Simulation summary

We ran PBE+D3(BJ) on 4Hb-TaSe2 (space group P63/mmc) and found that its cell volume V (Z = 4) is 250.6 Å³.